Calculated properties

Crystal	Space group	Theory	Result
SrCa₂PN	#9	r2SCAN meta-GGA	volumetric mass density 3.14 g/cm3; atomization energy per atom 3.98 eV/atom
KNaLaTaO5	P4/nmm	r2SCAN meta-GGA	volumetric mass density 5.51 g/cm3; atomization energy per atom 6.11 eV/atom
YBiO₃	#148	r2SCAN+D4	volumetric mass density 6.87 g/cm3; energy above the convex hull of competing phases 115 meV per atom
Li₄P₂S₆ (lithium hexathiohypodiphosphate)	#162	r2SCAN meta-GGA	volumetric mass density 2.22 g/cm3; energy above the convex hull of competing phases -41 meV per atom; atomization energy per atom 3.59 eV/atom
UO2Cl	Pmma	r2SCAN+rVV10	volumetric mass density 6.13 g/cm3; energy above the convex hull of competing phases 11 meV per atom; atomization energy per atom 6.34 eV/atom
CsLi₄Cl₅	#216	DFT (PBE)	volumetric mass density 2.17 g/cm3; energy above the convex hull of competing phases 105 meV per atom; atomization energy per atom 3.23 eV/atom
BaSi₂S₅	#157	r2SCAN meta-GGA	volumetric mass density 3.10 g/cm3; energy above the convex hull of competing phases 40 meV per atom; atomization energy per atom 4.51 eV/atom
PbB₂O₃F₂	#4	r2SCAN+rVV10	volumetric mass density 6.51 g/cm3; energy above the convex hull of competing phases 15 meV per atom; atomization energy per atom 5.88 eV/atom
Gd₄C₂SeF₂	#166	r2SCAN meta-GGA	volumetric mass density 7.95 g/cm3; energy above the convex hull of competing phases 5 meV per atom; atomization energy per atom 5.97 eV/atom
RbNiWCl₆	#26	r2SCAN+U+rVV10	volumetric mass density 3.62 g/cm3
Tm3Co11B4	P6/mmm	r2SCAN meta-GGA	volumetric mass density 9.58 g/cm3; energy above the convex hull of competing phases 29 meV per atom; electronic density of states at the Fermi level N(EF) 0.63 per eV per atom
RbIBrCl	#11	r2SCAN+rVV10	volumetric mass density 3.74 g/cm3; atomization energy per atom 2.43 eV/atom
La₂FeAlO₆	#148	r2SCAN+U	volumetric mass density 6.55 g/cm3
oP10-iron tetraboride	-	r2SCAN meta-GGA	volumetric mass density 4.63 g/cm3; energy above the convex hull of competing phases 14 meV per atom; atomization energy per atom 5.98 eV/atom; electronic density of states at the Fermi level N(EF) 0.29 per eV per atom
LiPtAu₂O₄	#12	r2SCAN meta-GGA	volumetric mass density 11.31 g/cm3; electronic density of states at the Fermi level N(EF) 0.532 per eV per atom
SrCaSb	#62	r2SCAN+rVV10	volumetric mass density 4.11 g/cm3; energy above the convex hull of competing phases 86 meV per atom; atomization energy per atom 3.36 eV/atom; electronic density of states at the Fermi level N(EF) 0.22 per eV per atom
P₅N₄Cl₁₁	#1	r2SCAN+D4	volumetric mass density 2.00 g/cm3; energy above the convex hull of competing phases 42 meV per atom
half-Heusler LiMgBi	-	r2SCAN+rVV10	volumetric mass density 5.18 g/cm3; atomization energy per atom 2.52 eV/atom
Li₂Nd	#139	r2SCAN+rVV10	volumetric mass density 3.41 g/cm3; electronic density of states at the Fermi level N(EF) 0.773 per eV per atom
Na5Li(O2)3	R3m	r2SCAN meta-GGA	volumetric mass density 2.48 g/cm3; energy above the convex hull of competing phases 73 meV per atom; atomization energy per atom 3.18 eV/atom
Hf₃InN	#63	r2SCAN meta-GGA	volumetric mass density 12.49 g/cm3; energy above the convex hull of competing phases -33 meV per atom; electronic density of states at the Fermi level N(EF) 0.41 per eV per atom
NaCu₂P₂	#139	r2SCAN meta-GGA	volumetric mass density 4.73 g/cm3; atomization energy per atom 3.50 eV/atom; electronic density of states at the Fermi level N(EF) 0.207 per eV per atom
Li3V4O8	C2/m	r2SCAN+U	volumetric mass density 4.10 g/cm3; energy above the convex hull of competing phases 43 meV per atom
PbBi₂O₅	#15	DFT (PBE)	volumetric mass density 8.39 g/cm3; energy above the convex hull of competing phases 46 meV per atom; atomization energy per atom 3.96 eV/atom